Calculated properties

At the r2SCAN meta-GGA level, wadeite-type Rb2TiSi3O9 shows an energy above the hull (EAH) of 0.0 meV per atom, a cohesive energy (E_coh) of 6.02 eV/atom and a calculated density of 3.60 g cm⁻³. According to r2SCAN+rVV10, the potassium cerium uranium selenide K2CeU2Se6 [C2/m] has an energy above the hull (EAH) of 23 meV per atom, a cohesive energy (E_coh) of 4.87 eV/atom, a calculated density of 5.38 g cm⁻³ and a formation energy per atom including spin-orbit coupling of -1.733 eV/atom. According to r2SCAN+rVV10, C18H12Br2 [P21/c] has an energy above the hull (EAH) of 167 meV per atom, a cohesive energy (E_coh) of 5.27 eV/atom and a calculated density of 1.90 g cm⁻³. At the r2SCAN+rVV10 level, the cesium calcium plutonium iodide Cs2CaPuI6 [Fm-3m] shows an energy above the hull (EAH) of 53 meV per atom, a cohesive energy (E_coh) of 3.28 eV/atom and a calculated density of 4.58 g cm⁻³. At the r2SCAN+rVV10 level, Na3Ba3Sb2As [P-62m] shows an energy above the hull (EAH) of 15 meV per atom, a cohesive energy (E_coh) of 3.14 eV/atom, a calculated density of 4.41 g cm⁻³ and a formation energy per atom including spin-orbit coupling of -1.059 eV/atom. At the r2SCAN+rVV10 level, CdSn2F6·6H2O [P-1] shows an energy above the hull (EAH) of 0.0 meV per atom, a cohesive energy (E_coh) of 3.71 eV/atom, a calculated density of 3.19 g cm⁻³ and a formation energy per atom including spin-orbit coupling of -1.532 eV/atom. According to r2SCAN+rVV10, C18H28CuN6O10 [P-1] has an energy above the hull (EAH) of 254 meV per atom, a cohesive energy (E_coh) of 4.56 eV/atom and a calculated density of 1.65 g cm⁻³. At the r2SCAN meta-GGA level, CdScIO6 [P-31c] shows an energy above the hull (EAH) of 0.0 meV per atom, a cohesive energy (E_coh) of 4.15 eV/atom, a calculated density of 5.50 g cm⁻³ and a formation energy per atom including spin-orbit coupling of -1.539 eV/atom. According to r2SCAN+rVV10, GeS2 (germanium disulfide) [P42/nmc] has an energy above the hull (EAH) of 26 meV per atom, a cohesive energy (E_coh) of 3.78 eV/atom and a calculated density of 3.42 g cm⁻³. In experiments on GeS2 (orthorhombic, Fdd2), the density is 3.01 g/cm³ (298 K). In experiments on GeS2 (phase not stated), the cohesive energy is 3.63 eV per atom (heats of formation). At the r2SCAN+rVV10 level, RbPaBi2 [R-3m] shows an energy above the hull (EAH) of 3 meV per atom, a cohesive energy (E_coh) of 3.58 eV/atom, a calculated density of 7.80 g cm⁻³ and a formation energy per atom including spin-orbit coupling of -0.427 eV/atom. At the r2SCAN+U level, the calcium uranium oxide CaUO3 [Pmma] shows an energy above the hull (EAH) of 87 meV per atom and a calculated density of 6.92 g cm⁻³. In experiments on CaUO3 (perovskite type), the density is 7.57 g/cm³ (X-ray cell volume). At the r2SCAN+rVV10 level, the rubidium terbium selenide RbTbSe2 [R-3m] (remark: 4f levels left out) shows an energy above the hull (EAH) of 0.0 meV per atom and a calculated density of 5.52 g cm⁻³.